Computed values

tetragonal Pt2Si
functional: GGA-PBE
unit cell volume: 95.75 Å³
number of formula units Z: 2
volume per atom: 15.96 Å³

MnCo3 (Pm-3m)
functional: GGA-PBEsol
unit cell volume: 40.53 Å³
number of formula units Z: 1

BaSrAu2S2F2 (P4mm)
functional: r2SCAN meta-GGA
unit cell volume: 158.1 Å³
number of formula units Z: 1

MgPt2Al (P4/mmm)
functional: HSE06 hybrid DFT
unit cell volume: 59.75 Å³
number of atoms in the cell: 4

CSi7 (Pmm2)
functional: r2SCAN meta-GGA
cell volume V (Z = 1): 138.4 Å³
volume per atom: 17.30 Å³

CuPt-ordered InGaAs2 (R3m)
functional: CHGNet 0.3.0 (machine-learned potential)
volume of the unit cell (hexagonal axes): 319.4 Å³
number of formula units Z: 3

Th3P4-type U3Sb4
functional: PET-OMat-S+D3(BJ) (machine-learned potential)
unit cell volume (28 atoms): 719.5 Å³
volume per atom: 25.70 Å³

rutile VO2 (P42/mnm)
functional: GGA-PBE
volume of the unit cell: 59.84 Å³
number of formula units Z: 2

Ho4Sb3 (I-43d)
functional: r2SCAN+rVV10
cell volume (Z = 4): 746.8 Å³

ScTaCoSi2 (C2/m)
functional: GGA-PBEsol
cell volume V (20 atoms): 289.8 Å³

Hg2MgSe2Te (I-4m2)
functional: PET-MAD-S 1.6 (machine-learned potential)
cell volume V (Z = 2): 364.7 Å³

KMn4GeAs2 (P4/mmm)
functional: r2SCAN meta-GGA
volume of the conventional unit cell (Z = 1): 169.7 Å³

ScNiAg3Bi3 (P3m1)
functional: r2SCAN+rVV10
unit cell volume (Z = 10): 1813 Å³

zircon-type TbCrO4
functional: GGA-PBE
unit-cell volume: 326.9 Å³
number of formula units Z: 4
volume per atom: 13.62 Å³

NaLiSnO3 (C2)
functional: SevenNet-0 (machine-learned potential)
unit cell volume: 336.8 Å³
number of atoms in the cell: 24

Sn5S2Se2Te (R3m)
functional: DFT-LDA
cell volume V (hexagonal axes): 765.2 Å³
number of formula units Z: 3